Simulation summary

Crystal; Space group; Functional; Remark; Result
Y3MgTl2; P-3m1, no. 164; LDA; -; "cell volume (6 atoms) 150.6 Å³; volume per atom 25.11 Å³"
BaSr3O3; Imm2; GGA-PBEsol; -; unit cell volume (28 atoms) 755.6 Å³
AlTaO4; P-4m2; LDA; -; unit-cell volume (Z = 1) 57.22 Å³
HfGe2SiO8; C2/m, no. 12; LDA; -; "conventional cell volume (24 atoms) 226.9 Å³; volume per atom 9.454 Å³"
BeMgSn2As4; I-42m; PET-OMat-S+D3(BJ) (machine-learned potential); -; "volume of the conventional unit cell (16 atoms) 391.0 Å³; volume per atom 24.44 Å³"
AuBi2; P-3m1, no. 164; r2SCAN+D4; -; "conventional cell volume 84.15 Å³; number of formula units Z 1; volume per atom 28.05 Å³"
Cs2PuI2Br4; C2/m; r2SCAN+U; -; unit cell volume (Z = 2) 761.6 Å³
Pt2Ni2AgIrAl6; I4mm, no. 107; PET-OMat-S (machine-learned potential); -; "volume of the conventional unit cell (24 atoms) 333.7 Å³; volume per atom 13.91 Å³"
rubidium nickel tribromide (RbNiBr3); P63/mmc, no. 194; PET-OMat-S (machine-learned potential); not the ground state; cell volume V (Z = 2) 301.6 Å³
Y2AgSn3; Fmmm, no. 69; r²SCAN; -; "volume of the unit cell 1193 Å³; number of formula units Z 8"
Sr2HfSnO6; P4/mmm, no. 123; LDA; -; volume of the unit cell (10 atoms) 132.5 Å³
CdZn2Se3; P3m1; r²SCAN; -; "volume of the unit cell (6 atoms) 148.0 Å³; volume per atom 24.67 Å³"
Sm6O6TeS2; P-31m, no. 162; SevenNet-0 (machine-learned potential); -; "cell volume 283.3 Å³; number of atoms in the cell 15; volume per atom 18.89 Å³"
Au3Si; I4/mcm, no. 140; GGA-PBEsol; -; "conventional cell volume 266.2 Å³; number of formula units Z 4; volume per atom 16.64 Å³"
Bi4Cu4O4S5; I4/mmm, no. 139; r2SCAN+rVV10; -; "unit-cell volume 569.8 Å³; number of atoms in the cell 34"
Pt10PdAu; C2/m; HSE06; -; "cell volume V 367.2 Å³; number of atoms in the cell 24"
CsGaTe2; Ama2, no. 40; GGA-PBEsol; doubtful: two programs disagree under PBEsol; "cell volume V (Z = 4) 716.3 Å³; volume per atom 44.77 Å³"
Mo2W3; C2/m, no. 12; MACE-MPA-0 (machine-learned potential); -; "unit cell volume 158.9 Å³; number of formula units Z 2"
Ta4Rh; I4/m, no. 87; GGA-PBEsol; -; "unit cell volume (10 atoms) 168.3 Å³; volume per atom 16.83 Å³"
RuPdNi2; P4/mmm; GGA-PBEsol; -; "volume of the unit cell 48.86 Å³; number of formula units Z 1"
KScSeS; R3m, no. 160; r2SCAN+rVV10; -; unit cell volume (hexagonal axes, Z = 3) 289.7 Å³
cobalt(II) oxide (CoO); I-4m2, no. 119; PBE+U; -; unit cell volume (4 atoms) 49.27 Å³
K4Na2AsBi; P-6m2, no. 187; HSE06; -; "conventional cell volume 289.8 Å³; number of atoms in the cell 8; volume per atom 36.23 Å³"
LiAuS2; C2/m, no. 12; HSE06; -; unit cell volume (Z = 2) 155.8 Å³
K6OPo2; P-3m1; PET-MAD-S 1.6 (machine-learned potential); -; unit cell volume (9 atoms) 305.6 Å³
AlGaB2As4; P-42m; GGA-PBEsol; -; "unit-cell volume 143.5 Å³; number of atoms in the cell 8; volume per atom 17.93 Å³"
WMoRuCu; Pmm2, no. 25; GGA-PBEsol; -; "unit cell volume (Z = 1) 55.83 Å³; volume per atom 13.96 Å³"
Hf2Zr2S7Te; Cm, no. 8; r2SCAN+D3(BJ); -; conventional cell volume (24 atoms) 569.9 Å³
ZnSnO3; C2/m; MACE-MPA-0 (machine-learned potential); -; volume of the unit cell (Z = 4) 255.1 Å³
NaH2Sb3O9; P-1, no. 2; r²SCAN; -; conventional cell volume (30 atoms) 390.5 Å³
SnPO4; P21/c, no. 14; r²SCAN; -; "volume of the conventional unit cell 644.6 Å³; number of atoms in the cell 48"
HfFeNiSi2; I-4m2, no. 119; WC; -; cell volume V (10 atoms) 132.7 Å³